Simulation summary

With r²SCAN, we obtain for Cr2SiB2 in Cmmm a spin polarisation of the current, negative for the minority spin of 0.00 %, a lowest plasma frequency of any direction of 2.35 eV, a highest plasma frequency of any direction of 3.95 eV, a resistivity times mean free path of 18.8 10⁻¹⁶ Ω m², a resistivity times mean free path, along the best axis of 11.9 10⁻¹⁶ Ω m² and a resistivity times mean free path, along the worst axis of 32.3 10⁻¹⁶ Ω m².

Calculations on orthorhombic CuAsTe in #62 with r²SCAN yield a spin polarisation of the current, negative for the minority spin of 0.00 %, a lowest plasma frequency of any direction of 1.71 eV, a highest plasma frequency of any direction of 1.85 eV, a resistivity times mean free path of 67.8 10⁻¹⁶ Ω m², a resistivity times mean free path, along the best axis of 63.0 10⁻¹⁶ Ω m² and a resistivity times mean free path, along the worst axis of 77.9 10⁻¹⁶ Ω m².

With r²SCAN, we obtain for CuAl4 in I4/mmm a spin polarisation of the current, negative for the minority spin of 0.00 %, a lowest plasma frequency of any direction of 8.23 eV, a highest plasma frequency of any direction of 9.72 eV, a resistivity times mean free path of 7.4 10⁻¹⁶ Ω m², a resistivity times mean free path, along the best axis of 6.9 10⁻¹⁶ Ω m² and a resistivity times mean free path, along the worst axis of 8.6 10⁻¹⁶ Ω m².

Calculations on Pt3Cd2 in I4/mmm with r²SCAN yield a spin polarisation of the current, negative for the minority spin of 0.00 %, a lowest plasma frequency of any direction of 4.93 eV, a highest plasma frequency of any direction of 7.02 eV, a resistivity times mean free path of 10.1 10⁻¹⁶ Ω m², a resistivity times mean free path, along the best axis of 8.1 10⁻¹⁶ Ω m² and a resistivity times mean free path, along the worst axis of 19.7 10⁻¹⁶ Ω m².